First-principles data

Ag<sub>5</sub>Cu intermetallic [Amm2], (010) slab, t<sub>film</sub> = 5.6 Å | GGA-PBEsol | calculated band-gap energy: 0.0 eV
LaFe<sub>4</sub>Si<sub>2</sub> (lanthanum iron silicide) [R-3m] | r²SCAN | calculated band-gap energy: 0.0 eV
VAu<sub>4</sub> intermetallic [C2/m] | PBEsol+DMFT | calculated band-gap energy: 0.0 eV
Pd<sub>7</sub>Al intermetallic [Fm-3m] | GGA-PBEsol | calculated band-gap energy: 0.0 eV
Ba<sub>2</sub>FeCu<sub>3</sub>Ga<sub>10</sub> intermetallic [Cm], under 7.5 GPa pressure | HSE06 | calculated band-gap energy: 0.0 eV
Mg<sub>2</sub>Zn<sub>4</sub>Se<sub>5</sub>Te [Cm], (100) in-plane biaxial strain of +2%, no out-of-plane cell relaxation | M11 | calculated band-gap energy: 6.8 eV
Zn<sub>2</sub>SnSiP<sub>4</sub> [I-4] | HSE06 | calculated band-gap energy: 1.9 eV
Ca<sub>2</sub>Cu<sub>3</sub>AuAl<sub>4</sub> intermetallic [P-4m2] | r²SCAN | calculated band-gap energy: 0.0 eV